HSE06 + SOC gives holes in BiPO4 (P21/m) a S at carrier concentration 1e+18 cm⁻³ and T = 300 K of 552 uV/K, a S at carrier concentration 1e+19 cm⁻³ and T = 300 K of 355 uV/K, a S at carrier concentration 1e+20 cm⁻³ and T = 300 K of 171 uV/K and a S at carrier concentration 1e+21 cm⁻³ and T = 300 K of 55 uV/K. Meep, on r2SCAN with the gap of HSE06 predicts that ordered In1.5Ga0.5O3 (Ia-3, cubic) has a metalens zone efficiency at 633 nm of 26.5 %. DFT (PBEsol) gives Pt5Cd (P4/mmm, tetragonal) a wavenumber of the lowest-lying optical phonon at the Brillouin zone centre (negative if imaginary) of 46.97 cm^-1. r2SCAN+rVV10 predicts that P4/nmm LaOF(101) on P63/mmc WS2(0001) has a W_sep of 0.350 J/m^2, a minimum interfacial distance of 2.91 angstrom and an interface dipole Δ of -0.0663 eV. DFT (r2SCAN) gives Y2Ni3PtGe4 (P-4m2, tetragonal) an unscreened plasma frequency of 4.75 eV, an RMS Fermi velocity of 5.84 ×10⁵ m/s, an electrical resistivity times electron MFP of 13.5 ×10⁻¹⁶ Ω m², a smallest intraband plasma frequency of 4.17 eV, a maximum plasma energy ħω_p of 5.02 eV and a product of resistivity and electron mean free path along the most favourable axis of 11.8 ×10⁻¹⁶ Ω m². r2SCAN+rVV10 gives K2ZrS4 (Pbca, orthorhombic) a principal EFG component Vzz at the Zr site of 5.71 ×10²¹ V/m², a Zr-site field-gradient asymmetry parameter of 0.80, an absolute value of eQV_zz/h at the zirconium nucleus of 24.3 MHz and a maximum zirconium nuclear quadrupole resonance (NQR) frequency of 6.64 MHz. DFT (r2SCAN) predicts that amorphous W37Mo26Fe20Si17 (remark: a learned potential made the glass; some cells are partly ordered) has a ρ of 12.4 g/cm3. hybrid DFT (HSE06) predicts that the (11-20) surface plane of Al4N2PAs (P3m1, trigonal) (8.8 Å thick film) has a VBM depth below vacuum of 5.3 eV.